DFT results

BEEF-vdW gives AgPd2Zn (Fm-3m) (under an applied pressure of 4 GPa) a lowest q = 0 optical phonon frequency ν_opt (minus sign if imaginary) of 138.3 cm⁻¹.
MACE-MPA-0 (machine-learned potential) gives CHf3N3Ti (P4/mmm) a lowest q = 0 optical phonon frequency ν_opt (minus sign if imaginary) of 91.11 cm⁻¹.
r²SCAN gives Nb2O9Pb3Sr (P-3m1) a lowest q = 0 optical phonon frequency ν_opt (minus sign if imaginary) of -137.3 cm⁻¹.
r²SCAN predicts that In3S3Sb (Cm) has a lowest q = 0 optical phonon frequency ν_opt (minus sign if imaginary) of 24.95 cm⁻¹.
PET-OMat-S (machine-learned potential) predicts that N2TaW (P-6m2) ((0001) plane strained biaxially by -1.2%) has a lowest q = 0 optical phonon frequency ν_opt (minus sign if imaginary) of 118.0 cm⁻¹.
GFN1-xTB (tight binding) gives β-tin (I4_1/amd) a lowest q = 0 optical phonon frequency ν_opt (minus sign if imaginary) of -57.58 cm⁻¹.
rev-vdW-DF2 gives GeH3Cl (chlorogermane) (Cmc2_1) (under an applied pressure of 4.5 GPa) a lowest q = 0 optical phonon frequency ν_opt (minus sign if imaginary) of 64.57 cm⁻¹.
PET-OMAD-S (machine-learned potential) predicts that MgHgS2 (R-3m) has a lowest q = 0 optical phonon frequency ν_opt (minus sign if imaginary) of 79.13 cm⁻¹.
GGA-PBEsol gives LaSc5Al4 (P4/mmm) a lowest q = 0 optical phonon frequency ν_opt (minus sign if imaginary) of 70.55 cm⁻¹.
r²SCAN gives F3Li2Na (Immm) a lowest q = 0 optical phonon frequency ν_opt (minus sign if imaginary) of 21.07 cm⁻¹, a mean high-frequency relative permittivity of 1.888 and a n_∞ (orientational average) of 1.374.
PET-OMAD-S (machine-learned potential) predicts that CuGeTi (P6_3mc) has a lowest q = 0 optical phonon frequency ν_opt (minus sign if imaginary) of 114.0 cm⁻¹.
GGA-PBEsol predicts that Al3Ga2N5 (R3m) has a lowest q = 0 optical phonon frequency ν_opt (minus sign if imaginary) of 94.60 cm⁻¹, a mean high-frequency relative permittivity of 5.096, a n_∞ (orientational average) of 2.257 and a double refraction (n_e − n_o) of -0.004.
GGA-PBEsol gives IrTi (Cmmm) ((001) plane strained biaxially by -1.5%) a lowest q = 0 optical phonon frequency ν_opt (minus sign if imaginary) of 105.8 cm⁻¹.
SevenNet-l3i5 (machine-learned potential) predicts that CaLaMg (I4mm) has a lowest q = 0 optical phonon frequency ν_opt (minus sign if imaginary) of 84.35 cm⁻¹.
HSE gives SnPbSi2O8 (Cmm2) a lowest q = 0 optical phonon frequency ν_opt (minus sign if imaginary) of 113.1 cm⁻¹.
GGA-PBEsol predicts that Cu2Ga2SSe3 (C2) has a lowest q = 0 optical phonon frequency ν_opt (minus sign if imaginary) of 65.15 cm⁻¹.
r²SCAN predicts that BrClO4Pb2Sb2 (Amm2) has a lowest q = 0 optical phonon frequency ν_opt (minus sign if imaginary) of 56.50 cm⁻¹, a mean high-frequency relative permittivity of 5.363 and a n_∞ (orientational average) of 2.316.
PET-OMAD-S (machine-learned potential) gives AlB3PSb3 (R3m) a lowest q = 0 optical phonon frequency ν_opt (minus sign if imaginary) of 53.41 cm⁻¹.
r²SCAN predicts that In5As3Sb2 (R3m) has a lowest q = 0 optical phonon frequency ν_opt (minus sign if imaginary) of 27.24 cm⁻¹.
SevenNet-l3i5 (machine-learned potential) gives SrRh2B2N (I4/mmm) (at 10 GPa) a lowest q = 0 optical phonon frequency ν_opt (minus sign if imaginary) of 116.2 cm⁻¹.
r2SCAN+rVV10 gives GeSb2S2Te2 (R3m) (+2.4% shear strain between [11-20] and [0001]) a lowest q = 0 optical phonon frequency ν_opt (minus sign if imaginary) of 23.90 cm⁻¹.
r²SCAN gives Mg3BN3 (magnesium boron nitride) (P6_3/m) (under an applied pressure of 9 GPa) a lowest q = 0 optical phonon frequency ν_opt (minus sign if imaginary) of 259.5 cm⁻¹, a mean phonon thermal conductivity κ_ph at a temperature of 300 K of 24.58 W/(m·K), an in-plane (⊥ c) lattice thermal conductivity at 300 K of 23.80 W/(m·K), a lattice thermal conductivity κ_L along c at 300 K of 26.14 W/(m·K) and a directionally averaged lattice thermal conductivity at 300 K without isotope scattering of 25.60 W/(m·K).
HSE06+D3(BJ) predicts that Br6Ca2Pb (C2/m) ((001) plane strained biaxially by -1.2%) has a lowest q = 0 optical phonon frequency ν_opt (minus sign if imaginary) of 14.50 cm⁻¹.
r²SCAN gives Ge2NbSb2Zr (P4mm) ((001) plane strained biaxially by -3%) a lowest q = 0 optical phonon frequency ν_opt (minus sign if imaginary) of 109.5 cm⁻¹.